Computed values

## Mg(NO3)2 (magnesium nitrate) in Pa-3, no. 205
r²SCAN results
Mg root mean square displacement (1D RMSD) at 298 K: 0.111 Å
N root mean square displacement (1D RMSD) at 298 K: 0.110 Å
O root mean square displacement (1D RMSD) at 298 K: 0.137 Å

## BaW2O6 in C2/m, no. 12
r2SCAN+U results
u_rms(Ba) along a at 298 K: 0.122 Å
√⟨u_b²⟩ of Ba at 298 K: 0.109 Å
root mean square atomic displacement (Ba, ∥ c, 298 K): 0.085 Å
u_rms(W) along a at 298 K: 0.077 Å
√⟨u_b²⟩ of W at 298 K: 0.075 Å
root mean square atomic displacement (W, ∥ c, 298 K): 0.096 Å

## Co5Ni6Ir in Immm, no. 71
r²SCAN results
local magnetic moment on Ir: 0.81 μB

## NbBSe in R-3m, no. 166, uniaxial [1-100] strain of -0.75%
r2SCAN+D3(BJ) results
lowest Γ-point phonon frequency excluding acoustic modes (imaginary reported as negative): 103.9 cm^-1

## In7Sn5Bi in Cm, no. 8
r²SCAN results
electron occupation of the 5s subshell per indium atom: 1.3
normalized first moment of the occupied In 5s projected density of states about EF: -4.90 eV
electron occupation of the 5p subshell per indium atom: 1.8
normalized first moment of the occupied In 5p projected density of states about EF: -3.58 eV
electron occupation of the 5s subshell per tin atom: 1.5
normalized first moment of the occupied Sn 5s projected density of states about EF: -6.87 eV

## SrNbIr in P4/nmm, no. 129
r²SCAN results
electronic density of states N(EF) with SO coupling: 0.72 per eV per atom

## Ca2Rh5AlB2 in P4/mbm, no. 127
r²SCAN results
lightness (L*): 74
CIELAB a*: 0.00
b*: 5
C*ab: 5

## BaCd2O3 in Immm
LDA results
lowest Γ-point phonon frequency excluding acoustic modes (imaginary reported as negative): -172.9 cm^-1

## SrRu3O9 in P21/m, no. 11, (010) slab, terminated by 3 O, with 3 Ru beneath
r²SCAN results
work function: 5.6 eV

## In4Ga4As3Sb5 in Pmm2, no. 25, As-site S (site 3 of 3), 1 of 6 replaced
PBEsol results
remark: doubtful
substitution energy E_sub: -0.2 eV

## BaSr4Mo5O15 in P4/mmm, no. 123
HSE06 results
calculated band gap Eg: 0.0 eV

## AgP15 in P-1, no. 2
HSE06+SOC results
σ/τ (undoped, best-conducting axis, 900 K): 0.00048 ×10¹⁸ per Ω m s
undoped σ/τ along the second-best conducting axis at 900 K: 0.00032 ×10¹⁸ per Ω m s
smallest principal value of intrinsic σ/τ at 900 K: 0.00018 ×10¹⁸ per Ω m s

## CaSnO3 (10-14) (R-3)/SiGe (110) (F-43m)
r2SCAN+rVV10 results
work per unit area to separate the interface into two free surfaces: 2.09 J m⁻²
smallest cross-interface atomic separation: 1.67 Å
interface dipole barrier: -0.83 eV

## perovskite scandium chromite, Sc 2p3/2
HSE06 results
binding energy with respect to the top of the valence band: 398.86 eV

## Nb4SiSe8 in R3m, no. 160
r²SCAN results
rate of change of the band gap with pressure: -25.1 meV/GPa
calculated ∂Eg/∂(ln V): 1.76 eV
calculated hydrostatic deformation potential of the lowest direct gap (dE/d ln V): 1.68 eV
logarithmic derivative of the magnetic moment with respect to volume: 1.01
bulk modulus (K): 69.9 GPa

## half-Heusler ZrCoBi
r2SCAN+rVV10 results
volume per atom: 20 Å³/atom

## CaFe2I8 in C2/m, no. 12
HSE06 results
calculated band gap Eg: 2.1 eV

## Ag5Sb3 in Cmmm, no. 65
r²SCAN results
electronic density of states N(EF) with SO coupling: 0.33 per eV per atom

## FeCo (110) (Pm-3m)/CaF2 (110) (Fm-3m) contact
r2SCAN+rVV10 with HSE06 band edges results
remark: this method failed a lab check: a barrier's change between two metals on one substrate
Schottky barrier to the conduction band: 3.36 eV
Schottky barrier to the valence band: 6.13 eV

## LaAgF4 in P4/mmm, no. 123
PBEsol+U+D3(BJ) results
calculated min. direct gap: 2.675 eV

## monoclinic sodium hexafluoroscandate
r²SCAN results
wavenumber ν̃ of the most intense IR line: 458 cm^-1
integrated intensity of the strongest infrared absorption band: 468 km/mol
IR intensity summed over all modes: 2366 km/mol
highest infrared-active longitudinal optical mode frequency: 590 cm^-1

## Y3Cu2Au in P4/mmm
r²SCAN results
C11: 128 GPa
C12: 55.8 GPa
C13: 57.9 GPa
C33: 128 GPa
C44: 36.5 GPa
C66: 36.4 GPa

## ZnS, N migration by the interstitial mechanism, zinc-blende, charge +1, unpaired electrons: 2
RPA+ on r2SCAN's orbitals results
remark: If the spin changes on the way, to 0 unpaired electrons, the barrier in r2SCAN could be as low as 1.32 eV; If the spin changes on the way, to 0 unpaired electrons, the barrier in HSE06 could be as low as 1.35 eV; In r2SCAN, in the smaller cell, this record's own spin lies at only 1.59 eV at the highest saddle of the path with 0 unpaired electrons; this method missed its lab check
E_mig for diffusion in three dimensions: 1.94 eV

## Na3LiRu4O8 in C2/m, no. 12
PBEsol results
DOS within ~0.4 eV of EF: 0.543 states/eV per atom
energy of mixing ΔE_mix (reference states: LiRuO2 and NaRuO2, both in space group Pnnm): 3.080 meV/atom